Calculated properties

Task: estimate the PBE+D3(BJ) result for a neutral Se vacancy (VSe) (site 1 of 2) in Ga₄TeSe₂S in P3m1, trigonal (32 atoms/cell).
Answer: average outward movement of the atoms coordinating the defect site -0.215 Å and largest host-atom relaxation distance 0.219 Å

Q: What does DFT-PBEsol give for a neutral C vacancy (VC) (next to 3 Nb and 3 Zr) in zirconium niobium carbide Zr₃NbC₄ in R3̄m, rhombohedral (32 atoms/cell)?
A: The average outward movement of the atoms coordinating the defect site is 0.077 Å and the largest host-atom relaxation distance is 0.102 Å.

Q: What does DFT-PBEsol give for the neutral vacancy (VCo) in Co in Fm3̄m, cubic (27 atoms/cell)?
A: The average outward movement of the atoms coordinating the defect site is -0.006 Å and the largest host-atom relaxation distance is 0.007 Å.

Q: What does DFT-PBE give for a neutral Nb vacancy (VNb) in Nb₂InC MAX phase in P6₃/mmc, hexagonal (32 atoms/cell)?
A: The average outward movement of the atoms coordinating the defect site is 0.003 Å and the largest host-atom relaxation distance is 0.084 Å.

Q: What does PBE+D3(BJ) give for a neutral Se-on-Te antisite in NbSeTe in P-6m2 (24-atom cell)?
A: The average outward movement of the atoms coordinating the defect site is -0.038 Å and the largest host-atom relaxation distance is 0.038 Å.

Q: What does DFT-PBEsol give for a neutral Zr vacancy in ZrTi2N3 in P-3m1 (24-atom cell)?
A: The average outward movement of the atoms coordinating the defect site is 0.042 Å and the largest host-atom relaxation distance is 0.086 Å.

Q: What does DFT-r2SCAN give for a neutral Hf vacancy (VHf) in HfMoCN in P3m1, trigonal (36 atoms/cell)?
A: The average outward movement of the atoms coordinating the defect site is 0.085 Å and the largest host-atom relaxation distance is 0.098 Å.

Q: What does DFT-r2SCAN give for a neutral Ti vacancy (VTi) in titanium niobium tantalum carbide TiNb₂TaC₄ in P2/m, monoclinic (32 atoms/cell)?
A: The average outward movement of the atoms coordinating the defect site is 0.065 Å and the largest host-atom relaxation distance is 0.087 Å.